Calculated properties

With rSCAN, we obtain for trigonal AlGaNP (space group P3m1, #156) (-2.25% uniaxial strain parallel to [11-20]) a total energy per atom referenced to zero strain of 4.303 meV atom⁻¹ and an axial stress under uniaxial loading (tensile positive) of -4.173 GPa.
With HSE06, we obtain for tetragonal ZnLiAsS4 (space group I-4, #82) a calculated minimum direct energy gap of 3.36 eV.
Calculations on glassy HfO2–Nb2O5 (75.8 mol% HfO2, 24.2 mol% Nb2O5) with r²SCAN+rVV10 (remark: a learned potential made the glass) yield a high-frequency relative permittivity (ε_∞) of 4.43 and an ε_static of 19.7.
Calculations on trigonal V2YbK2RbO8 (space group P-3m1, #164) with HSE06 yield a calculated bandgap of 4.82 eV.